DFT results

crystal & symmetry & theory & conventional cell volume (32 atoms) [Å³] \\
\hline
ordered Al$_{2}$Ge$_{0.5}$Sn$_{0.5}$O$_{5}$ & Amm2, No. 38 & DFT (PBEsol) & 335.7 \\